* intermetallic NiCu4 (P42/m): r2SCAN conventional cell volume 224.3 Å³, number of formula units Z 4
* B2 GaNi: r2SCAN unit cell volume 23.84 Å³, number of formula units Z 1, volume per atom 11.92 Å³
* intermetallic VFe2 (I4/mmm): r2SCAN (remark: doubtful) volume of the unit cell 73.69 Å³, number of formula units Z 2
* magnesium cadmium telluride (MgCdTe2) (P-4m2): r2SCAN+rVV10 volume of the unit cell 135.9 Å³, number of formula units Z 1